{"compound": "AlRuO4", "space_group": "P21/c", "system": "interstitial Se", "method": "DFT-r2SCAN", "remark": "with one Al atom pushed out of its site", "volume change on inserting one Se atom [Å3]": 12.7}